Calculated properties

compound  symmetry  method  remark  result
Ir2Ru3V3  Pmmm, no. 47  r2SCAN  -  unit cell volume 109.0 Å³; number of atoms in the cell 8
NiScB2  Pnma, no. 62  r2SCAN  -  cell volume (16 atoms) 163.4 Å³; volume per atom 10.21 Å³
Ar2LaInF6  Fm-3m, no. 225  HSE06  -  unit cell volume (Z = 4) 709.2 Å³; volume per atom 17.73 Å³
Zr3Hf3As3P2N  Cm, no. 8  r²SCAN+SOC  -  volume of the conventional unit cell 430.4 Å³; number of atoms in the cell 24; volume per atom 17.93 Å³
body-centered cubic K  -  PET-MAD-S 1.6 (machine-learned potential)  -  cell volume (2 atoms) 150.8 Å³
GaMg6NaS8  Fm-3m, no. 225  r²SCANh  -  volume of the unit cell (Z = 4) 1133 Å³
B5N2SbPAs  Cm, no. 8  SevenNet-l3i5 (machine-learned potential)  doubtful: it relaxed to a cell whose proportions differ from the given one's by over 8%  unit-cell volume (Z = 2) 210.2 Å³
VAgO3  R-3, no. 148  r2SCAN  -  unit cell volume (hexagonal axes, 30 atoms) 356.1 Å³